Simulation summary

When Ca<sub>3</sub>Ga<sub>2</sub>N<sub>4</sub> (space group C2/c) (at T = 600 K) is calculated with r²SCAN, the phononic part of the thermal conductivity is 2.5 W/m-K, the isotope-pure lattice thermal conductivity (LTC) is 2.5 W/m-K, the lattice thermal conductivity at a crystallite size of 100 nm is 2.2 W/m-K, the thermal diffusivity of the lattice is 0.89 mm²/s, the C<sub>V</sub> per unit volume is 2.86 MJ/(m³ K) and the C<sub>v</sub>-weighted anharmonic phonon linewidth as % of frequency is 5.3. When ilmenite-type ZnTiO<sub>3</sub> (space group R-3) (+1% strain along [0001], no Poisson relaxation) is calculated with PBEsol (remark: doubtful), the electron effective mass is 3.09 m_0. When EuAgScS3 (space group C2/m) is calculated with r²SCAN, the total magnetic moment per atom is 0.0 μB/atom. When Mn<sub>3</sub>Fe<sub>2</sub>Co<sub>2</sub> (space group R3m) (+0.5% equibiaxial strain in (0001)) is calculated with r²SCAN, the DOS within ~0.2 eV of E<sub>F</sub> is 1.435 states/eV per atom, the strain energy E<sub>s</sub> is 1.134 meV atom⁻¹ and the average in-plane normal stress (+ tensile, − compressive) is 3.512 GPa. When ordered Sc<sub>3</sub>Ga<sub>0.5</sub>Al<sub>1.5</sub> (space group P2<sub>1</sub>/m) is calculated with r²SCAN, the mean Bader effective charge Q<sub>B</sub> of Sc is 1.21 e, the mean Bader effective charge Q<sub>B</sub> of Ga is -2.06 e and the mean Bader effective charge Q<sub>B</sub> of Al is -1.74 e. When TiW<sub>7</sub> (space group Im-3m) is calculated with r²SCAN, the R at λ = 450 nm is 53 %, the R at λ = 550 nm is 56 %, the R at λ = 633 nm is 60 % and the R at λ = 650 nm is 61 %. We ran r²SCAN on Ti<sub>2</sub>PdCu (space group Pmmm) and found that its average volume per atom is 15 Å3/atom. When electrons in Cu2ZnGeSe2S2 (space group Pmn21) is calculated with HSE06+SOC, the max. power factor/τ (T = 300 K) is 6.3 ×10¹⁰ W/(m K² s), the max. power factor/τ (T = 600 K) is 19 ×10¹⁰ W/(m K² s) and the max. power factor/τ (T = 900 K) is 32 ×10¹⁰ W/(m K² s). We ran r²SCAN on Rb<sub>2</sub>K<sub>2</sub>Ag<sub>2</sub>AsP (space group P1) (P1-ordered, unlike-pair fraction 50%) and found that its mass density is 3.882 g/cm³, its mean distance to the closest neighbouring atom is 2.949 Å, its unit cell dimension a is 8.742 Å, its b is 8.950 Å and its c lattice constant is 9.969 Å. We ran r²SCAN on ZrVFe4 (space group F-43m) and found that its mass density is 7.30 g/cm³. When amorphous Hf65Al35 oxynitride with 50% N is calculated with r²SCAN+rVV10 (remark: a learned potential made the glass; this method failed its lab check; its conductivities tend to be low), the κ at 300 K in the Allen-Feldman model is 0.788 W/m-K and the D<sub>th</sub> at 300 K is 0.321 mm²/s. When monoclinic Al1 Sc1 Se3 (space group C2/m, No. 12) (spin polarisation off) is calculated with r²SCAN+rVV10, the mass density is 4.09 g/cm³ and the cohesive energy per atom is 4.67 eV atom⁻¹.